Simulation summary

* orthorhombic Ag$_2$SiTe$_3$ [#36], p-type conduction: HSE06+SOC peak relaxation-time-normalized power factor at room temperature 7.1 ×10¹⁰ W/(m K² s), peak relaxation-time-normalized power factor at 600 K 19 ×10¹⁰ W/(m K² s), peak relaxation-time-normalized power factor at 900 K 29 ×10¹⁰ W/(m K² s)
* Hf2Pd2InBi [I-42d], electrons: HSE06+SOC peak relaxation-time-normalized power factor at room temperature 12 ×10¹⁰ W/(m K² s), peak relaxation-time-normalized power factor at 600 K 31 ×10¹⁰ W/(m K² s), peak relaxation-time-normalized power factor at 900 K 53 ×10¹⁰ W/(m K² s)